Simulation summary

ScHf3Ta2 [P-62m] was studied in r²SCAN, where its D(E) averaged from about 0.2 eV below to about 0.2 eV above EF equals 1.100 states/eV per atom, its free-carrier plasma energy averaged over all directions equals 2.828 eV, its Drude plasma frequency for light polarized in the basal plane equals 2.814 eV, its intraband plasma energy for polarisation parallel to the c axis equals 2.857 eV, its mean ρ0 × λ over crystal directions equals 14.69 10⁻¹⁶ Ω m² and its basal-plane ρλ equals 15.31 10⁻¹⁶ Ω m². Ti2CrN [P63/mmc] was studied in optPBE-vdW, where its D(E) averaged from about 0.2 eV below to about 0.2 eV above EF equals 0.856 states/eV per atom, its spin polarization near EF equals -0.55 % and its maximum site-projected spin moment equals 2.175 μ_B. WMoRhAg [Pmmm] was studied in GGA-PBEsol, where its D(E) averaged from about 0.2 eV below to about 0.2 eV above EF equals 0.925 states/eV per atom, its Fermi velocity averaged over the Fermi surface equals 3.497 10⁵ m/s, its G_VRH equals 103.6 GPa, its isotropic Young's modulus in the Voigt–Reuss–Hill (VRH) scheme equals 274.4 GPa, its free-carrier plasma energy averaged over all directions equals 5.639 eV and its mean ρ0 × λ over crystal directions equals 7.373 10⁻¹⁶ Ω m². Within HSE, L12 PdCu3 [Pm-3m] (+2% uniaxial strain along [001]) is found to have a D(E) averaged from about 0.2 eV below to about 0.2 eV above EF of 0.252 states/eV per atom and a Fermi velocity averaged over the Fermi surface of 10.12 10⁵ m/s. ScMnPt2 [P4/mmm] was studied in LDA, where its D(E) averaged from about 0.2 eV below to about 0.2 eV above EF equals 0.533 states/eV per atom, its Fermi velocity averaged over the Fermi surface equals 3.769 10⁵ m/s, its spin polarization near EF equals -73.57 %, its maximum site-projected spin moment equals 3.327 μ_B and its orbital magnetic moment of the most magnetic element equals 0.054 μ_B. Mg5Bi [P-62m] was studied in rMS-RPBEl (remark: doubtful), where its D(E) averaged from about 0.2 eV below to about 0.2 eV above EF equals 0.508 states/eV per atom. Within HISS+SOC, a SrLaSi4(100) slab [I-4m2] (4.4-Å-thick slab) is found to have a D(E) averaged from about 0.2 eV below to about 0.2 eV above EF of 0.500 states/eV per atom. La2Lu2Ge2O [I4/mmm] was studied in LDA+U, where its D(E) averaged from about 0.2 eV below to about 0.2 eV above EF equals 0.973 states/eV per atom. Within GGA-PBEsol, CaRhNiGa2 [I-4m2] is found to have a D(E) averaged from about 0.2 eV below to about 0.2 eV above EF of 0.428 states/eV per atom, a G_VRH of 38.45 GPa, an isotropic Young's modulus in the Voigt–Reuss–Hill (VRH) scheme of 101.9 GPa, an elastic stiffness coefficient c11 of 128.1 GPa, an elastic stiffness coefficient c12 of 78.65 GPa and an elastic stiffness coefficient c13 of 79.33 GPa. SrAgAs [P-6m2] was studied in LDA, where its D(E) averaged from about 0.2 eV below to about 0.2 eV above EF equals 0.200 states/eV per atom and its Fermi velocity averaged over the Fermi surface equals 3.771 10⁵ m/s. Within revTPSS, Hf2Zr2CN3 [P4mm] is found to have a D(E) averaged from about 0.2 eV below to about 0.2 eV above EF of 0.290 states/eV per atom. Within rev-vdW-DF2, Ba2SbVN4 [P4mm] is found to have a D(E) averaged from about 0.2 eV below to about 0.2 eV above EF of 0.231 states/eV per atom.